Compound & Symmetry & Theory & Maximum phonon energy ħω_max (r²SCAN) [cm^-1] & Minimum phonon frequency at zone-boundary points that double the primitive cell (r2SCAN, imaginary shown as negative) [cm^-1] & First phonon band gap edge ratio from r2SCAN (upper/lower, 1 when there is no gap) \\
\hline
ThCu$_{2}$As$_{2}$ & Pnma & r²SCAN, harmonic & 248 & 26 & 1.06 \\